Computed values

When NpSiH [Cmcm] is calculated with r2SCAN, the volume-normalized absorption cross section of a small nanosphere in water (400–700 nm) is 13 μm²/μm³ and the volume-normalized absorption cross section of a small nanosphere in water (700–1350 nm) is 5.8 μm²/μm³.

When Sc4ZnGa3 [R-3m] is calculated with r2SCAN, the volume-normalized absorption cross section of a small nanosphere in water (400–700 nm) is 13 μm²/μm³ and the volume-normalized absorption cross section of a small nanosphere in water (700–1350 nm) is 3.0 μm²/μm³.

We ran r2SCAN on the Ca-Ag-Ga compound CaAg<sub>4</sub>Ga [F-43m] and found that its volume-normalized absorption cross section of a small nanosphere in water (400–700 nm) is 22 μm²/μm³ and its volume-normalized absorption cross section of a small nanosphere in water (700–1350 nm) is 4.4 μm²/μm³.

We ran r2SCAN on Sr2Pd4Ga3Ge [P-4m2] and found that its volume-normalized absorption cross section of a small nanosphere in water (400–700 nm) is 35 μm²/μm³ and its volume-normalized absorption cross section of a small nanosphere in water (700–1350 nm) is 3.5 μm²/μm³.

We ran r2SCAN on Cu3SnSe3S [Cm] and found that its volume-normalized absorption cross section of a small nanosphere in water (400–700 nm) is 12 μm²/μm³ and its volume-normalized absorption cross section of a small nanosphere in water (700–1350 nm) is 13 μm²/μm³.

When Ti2NiB2 [Cmmm] is calculated with r2SCAN, the volume-normalized absorption cross section of a small nanosphere in water (400–700 nm) is 12 μm²/μm³ and the volume-normalized absorption cross section of a small nanosphere in water (700–1350 nm) is 6.9 μm²/μm³.

We ran r2SCAN on the strontium manganese copper arsenide SrMnCuAs<sub>2</sub> [I-4m2] and found that its volume-normalized absorption cross section of a small nanosphere in water (400–700 nm) is 12 μm²/μm³ and its volume-normalized absorption cross section of a small nanosphere in water (700–1350 nm) is 12 μm²/μm³.

When the Fe-Ag-Zn compound FeAgZn<sub>2</sub> [P4/mmm] is calculated with r2SCAN, the volume-normalized absorption cross section of a small nanosphere in water (400–700 nm) is 19 μm²/μm³ and the volume-normalized absorption cross section of a small nanosphere in water (700–1350 nm) is 5.1 μm²/μm³.

When the Sr-Au-Al compound Sr<sub>3</sub>Au<sub>2</sub>Al<sub>7</sub> [R-3m] is calculated with r2SCAN, the volume-normalized absorption cross section of a small nanosphere in water (400–700 nm) is 18 μm²/μm³ and the volume-normalized absorption cross section of a small nanosphere in water (700–1350 nm) is 5.0 μm²/μm³.

When the magnesium iridium phosphide MgIr<sub>6</sub>P<sub>4</sub> [P-6m2] is calculated with r2SCAN, the volume-normalized absorption cross section of a small nanosphere in water (400–700 nm) is 9.0 μm²/μm³ and the volume-normalized absorption cross section of a small nanosphere in water (700–1350 nm) is 5.8 μm²/μm³.

We ran r2SCAN on the Ca-Ag-Zn compound Ca<sub>2</sub>AgZn<sub>7</sub> [P-4m2] and found that its volume-normalized absorption cross section of a small nanosphere in water (400–700 nm) is 27 μm²/μm³ and its volume-normalized absorption cross section of a small nanosphere in water (700–1350 nm) is 2.6 μm²/μm³.

When the lanthanum cobalt silicide LaCo<sub>3</sub>Si<sub>2</sub> [Imma] is calculated with r2SCAN, the volume-normalized absorption cross section of a small nanosphere in water (400–700 nm) is 16 μm²/μm³ and the volume-normalized absorption cross section of a small nanosphere in water (700–1350 nm) is 5.0 μm²/μm³.

We ran r2SCAN on the calcium cobalt iridium boride Ca<sub>2</sub>Co<sub>2</sub>Ir<sub>3</sub>B<sub>4</sub> [Fmmm] and found that its volume-normalized absorption cross section of a small nanosphere in water (400–700 nm) is 16 μm²/μm³ and its volume-normalized absorption cross section of a small nanosphere in water (700–1350 nm) is 5.4 μm²/μm³.

We ran r2SCAN on the Mg-Ir-Zn compound Mg<sub>2</sub>Ir<sub>2</sub>Zn<sub>3</sub> [C2/m] and found that its volume-normalized absorption cross section of a small nanosphere in water (400–700 nm) is 20 μm²/μm³ and its volume-normalized absorption cross section of a small nanosphere in water (700–1350 nm) is 4.4 μm²/μm³.

We ran r2SCAN on the Sr-Ni-Cu-Al compound Sr<sub>2</sub>NiCuAl<sub>4</sub> [Amm2] and found that its volume-normalized absorption cross section of a small nanosphere in water (400–700 nm) is 20 μm²/μm³ and its volume-normalized absorption cross section of a small nanosphere in water (700–1350 nm) is 8.4 μm²/μm³.

When Sc2Rh5SiB2 [P4/mbm] is calculated with r2SCAN, the volume-normalized absorption cross section of a small nanosphere in water (400–700 nm) is 13 μm²/μm³ and the volume-normalized absorption cross section of a small nanosphere in water (700–1350 nm) is 5.5 μm²/μm³.

When the calcium lanthanum silicide Ca<sub>3</sub>La<sub>3</sub>Si<sub>4</sub> [Amm2] is calculated with r2SCAN, the volume-normalized absorption cross section of a small nanosphere in water (400–700 nm) is 16 μm²/μm³ and the volume-normalized absorption cross section of a small nanosphere in water (700–1350 nm) is 4.0 μm²/μm³.

When the Hf-Ru-Al compound Hf<sub>5</sub>Ru<sub>6</sub>Al [Immm] is calculated with r2SCAN, the volume-normalized absorption cross section of a small nanosphere in water (400–700 nm) is 9.5 μm²/μm³ and the volume-normalized absorption cross section of a small nanosphere in water (700–1350 nm) is 3.6 μm²/μm³.

We ran r2SCAN on Hf6Rh5Zn [Immm] and found that its volume-normalized absorption cross section of a small nanosphere in water (400–700 nm) is 20 μm²/μm³ and its volume-normalized absorption cross section of a small nanosphere in water (700–1350 nm) is 5.7 μm²/μm³.

When InSb-IV [Cmcm] is calculated with r2SCAN+rVV10, the volume-normalized absorption cross section of a small nanosphere in water (400–700 nm) is 8.5 μm²/μm³ and the volume-normalized absorption cross section of a small nanosphere in water (700–1350 nm) is 3.1 μm²/μm³.

We ran r2SCAN on the Pd-Au-Bi compound Pd<sub>9</sub>AuBi<sub>2</sub> [P4/mmm] and found that its volume-normalized absorption cross section of a small nanosphere in water (400–700 nm) is 13 μm²/μm³ and its volume-normalized absorption cross section of a small nanosphere in water (700–1350 nm) is 3.0 μm²/μm³.

We ran r2SCAN on ZrPdZn [P-62m] and found that its volume-normalized absorption cross section of a small nanosphere in water (400–700 nm) is 15 μm²/μm³ and its volume-normalized absorption cross section of a small nanosphere in water (700–1350 nm) is 5.6 μm²/μm³.

When the nickel palladium arsenide NiPd<sub>3</sub>As<sub>8</sub> [R-3] is calculated with r2SCAN, the volume-normalized absorption cross section of a small nanosphere in water (400–700 nm) is 8.3 μm²/μm³ and the volume-normalized absorption cross section of a small nanosphere in water (700–1350 nm) is 2.7 μm²/μm³.

When the yttrium rhodium phosphide Y<sub>3</sub>Rh<sub>7</sub>P<sub>4</sub> [C2/m] is calculated with r2SCAN, the volume-normalized absorption cross section of a small nanosphere in water (400–700 nm) is 15 μm²/μm³ and the volume-normalized absorption cross section of a small nanosphere in water (700–1350 nm) is 4.8 μm²/μm³.

We ran r2SCAN on the La-Rh-Au compound La<sub>3</sub>RhAu [Cmcm] and found that its volume-normalized absorption cross section of a small nanosphere in water (400–700 nm) is 23 μm²/μm³ and its volume-normalized absorption cross section of a small nanosphere in water (700–1350 nm) is 5.4 μm²/μm³.

When Sr2AuZnSn2 [P-6m2, No. 187] is calculated with r2SCAN, the volume-normalized absorption cross section of a small nanosphere in water (400–700 nm) is 23 μm²/μm³ and the volume-normalized absorption cross section of a small nanosphere in water (700–1350 nm) is 5.9 μm²/μm³.

We ran r2SCAN on the palladium ruthenium telluride PdRuTe<sub>4</sub> [P2<sub>1</sub>/c] and found that its volume-normalized absorption cross section of a small nanosphere in water (400–700 nm) is 12 μm²/μm³ and its volume-normalized absorption cross section of a small nanosphere in water (700–1350 nm) is 4.6 μm²/μm³.

We ran r2SCAN on VSb2 [I4/mcm] and found that its volume-normalized absorption cross section of a small nanosphere in water (400–700 nm) is 7.7 μm²/μm³ and its volume-normalized absorption cross section of a small nanosphere in water (700–1350 nm) is 4.1 μm²/μm³.

When the Cu-Ag compound Cu<sub>7</sub>Ag [I4/mmm] is calculated with r2SCAN, the volume-normalized absorption cross section of a small nanosphere in water (400–700 nm) is 29 μm²/μm³ and the volume-normalized absorption cross section of a small nanosphere in water (700–1350 nm) is 0.96 μm²/μm³.

When the Ni-Pd-Al compound NiPdAl<sub>2</sub> [P4/mmm] is calculated with r2SCAN, the volume-normalized absorption cross section of a small nanosphere in water (400–700 nm) is 24 μm²/μm³ and the volume-normalized absorption cross section of a small nanosphere in water (700–1350 nm) is 6.3 μm²/μm³.

When the zirconium iridium platinum silicide Zr<sub>2</sub>IrPt<sub>3</sub>Si<sub>4</sub> [P-4m2] is calculated with r2SCAN, the volume-normalized absorption cross section of a small nanosphere in water (400–700 nm) is 10 μm²/μm³ and the volume-normalized absorption cross section of a small nanosphere in water (700–1350 nm) is 3.2 μm²/μm³.

When the Sr-Mg-Rh compound SrMg<sub>3</sub>Rh [Pm-3m] is calculated with r2SCAN, the volume-normalized absorption cross section of a small nanosphere in water (400–700 nm) is 19 μm²/μm³ and the volume-normalized absorption cross section of a small nanosphere in water (700–1350 nm) is 13 μm²/μm³.